cubic MgYAuAg [F-43m, No. 216] by r²SCAN → unit cell volume (16 atoms) 330.8 Å³
Li3SbSe4 [I-42m] by PET-MAD-S 1.6 (machine-learned potential) → unit cell volume 403.0 Å³, number of formula units Z 2
hexagonal ZrMoN2 [P-6m2, No. 187] by PET-OMat-S (machine-learned potential) → unit cell volume 51.46 Å³, number of atoms in the cell 4
rhombohedral BaZrN2 [R-3m, No. 166] by GGA-PBEsol → unit cell volume (hexagonal axes) 185.6 Å³, number of formula units Z 3
trigonal ordered Cd0.875Zn0.125Se [P3m1, No. 156] by GGA-PBEsol → unit cell volume (16 atoms) 440.1 Å³, volume per atom 27.51 Å³
tetragonal Ba2TiPbO6 [P4/mmm, No. 123] by GGA-PBE → unit cell volume (Z = 1) 150.3 Å³
tetragonal GaAl2PAs2 [I-4m2, No. 119] by PET-MAD-S 1.6 (machine-learned potential) → unit cell volume (12 atoms) 265.0 Å³
rhombohedral CuFe2(PO4)3 [R-3c, No. 167] by r2SCAN+U → unit cell volume (hexagonal axes) 1280 Å³, number of atoms in the cell 108
Ni5Al [Pmmn] by HSE06 (remark: doubtful) → unit cell volume 133.9 Å³, number of atoms in the cell 12, volume per atom 11.16 Å³
tetragonal Ag2Cd [I4/mmm, No. 139] by GGA-PBEsol → unit cell volume (6 atoms) 105.9 Å³
ZrNbGe2Sb2 [P4mm] by rev-vdW-DF2 → unit cell volume (6 atoms) 124.5 Å³
tetragonal cupric oxide [P4/nmm, No. 129] by rev-vdW-DF2 → unit cell volume 47.29 Å³, number of formula units Z 2
ZrZnAg [I4mm] by PET-OMAD-S (machine-learned potential) → unit cell volume 103.4 Å³, number of atoms in the cell 6
La2PBr2 [P-3m1] by r2SCAN+D3(BJ) → unit cell volume (5 atoms) 157.1 Å³
monoclinic ordered SbSn0.75Ge1.25 [P2, No. 3] by GGA-PBE → unit cell volume 300.7 Å³, number of atoms in the cell 12, volume per atom 25.05 Å³
rhombohedral MgIn10Se8S8 [R-3m, No. 166] by r²SCAN → unit cell volume (hexagonal axes) 2005 Å³, number of formula units Z 3
orthorhombic GaAl4PSb4 [Imm2, No. 44] by PET-MAD-S 1.6 (machine-learned potential) → unit cell volume 548.6 Å³, number of formula units Z 2, volume per atom 27.43 Å³
orthorhombic HfZrGe2O8 [Pmmm, No. 47] by GGA-PBE → unit cell volume 138.5 Å³, number of formula units Z 1
NiGa2P3 [Cm] by PET-OMat-S (machine-learned potential) → unit cell volume (Z = 4) 458.9 Å³
D0a NbNi3 by PET-MAD-S 1.6 (machine-learned potential) → unit cell volume (Z = 2) 96.51 Å³
antifluorite Na2Se [Fm-3m] by LAK → unit cell volume (12 atoms) 303.5 Å³
triclinic silver(II) hexafluoroantimonate [P-1, No. 2] by r2SCAN+D3(BJ) → unit cell volume (Z = 1) 210.9 Å³, volume per atom 14.06 Å³
tetragonal Fe8Co [I4/mmm, No. 139] by r²SCAN → unit cell volume 208.8 Å³, number of atoms in the cell 18, volume per atom 11.60 Å³
Ga2AlBSb4 [R3m] by GGA-PBEsol → unit cell volume (hexagonal axes) 622.6 Å³, number of atoms in the cell 24
monoclinic Sr2Mg(BO3)2 [C2/m, No. 12] by r²SCAN → unit cell volume 249.5 Å³, number of atoms in the cell 22
cubic MgPtSn [F-43m, No. 216] by r²SCAN → unit cell volume 249.7 Å³, number of atoms in the cell 12
tetragonal Co5InAl4 [P4/mmm, No. 123] by r²SCAN → unit cell volume 119.6 Å³, number of formula units Z 1
rhombohedral sodium tantalate [R3c, No. 161] by r2SCAN+rVV10 → unit cell volume (hexagonal axes, 30 atoms) 351.9 Å³
rhombohedral ZnRhF6 [R-3, No. 148] by GGA-PBEsol → unit cell volume (hexagonal axes, 24 atoms) 295.5 Å³
tetragonal GeBi2Te4 [I-4m2, No. 119] by PET-MAD-S 1.6 (machine-learned potential) → unit cell volume (14 atoms) 471.7 Å³
orthorhombic SrLaCuSe3 [Pnma, No. 62] by r2SCAN+rVV10 → unit cell volume (24 atoms) 621.8 Å³, volume per atom 25.91 Å³
wilkmanite (trinickel tetraselenide) [C2/m, No. 12] by r²SCAN → unit cell volume 237.7 Å³, number of atoms in the cell 14